Calculated properties

Task: estimate the r²SCAN result for a vacant Zr site next to a H interstitial in monoclinic ZrO2.
Answer: metastable (−1/−2) double acceptor level above the valence band 1.25 eV and metastable (−2/−3) triple acceptor level above the valence band 0.75 eV

Task: estimate the r²SCAN result for S on O's site next to a vacancy of Ga in beta-Ga2O3 (space group C2/m) (remark: S_O–v_Ga can rearrange into a lower defect).
Answer: metastable (+2/+1) double donor level above the valence band 1.61 eV, metastable (+1/0) donor level above the valence band 0.63 eV, metastable (−1/−2) double acceptor level above the valence band 2.11 eV and metastable (−2/−3) triple acceptor level above the valence band 2.20 eV